First-principles data

crystal  symmetry  theory  absorption cross section per unit volume of a small sphere in water from 400 to 700 nm [μm²/μm³]  absorption cross section per unit volume of a small sphere in water from 700 to 1350 nm [μm²/μm³]
TiPd6Cu2  C2/m  r2SCAN  13  3.2
Ag4InGa2  Cmmm  r2SCAN  12  2.9
Pr3Ni4Ge4  Immm  r2SCAN  22  5.8
Ta6CoGa2  P-62m  r2SCAN  12  4.0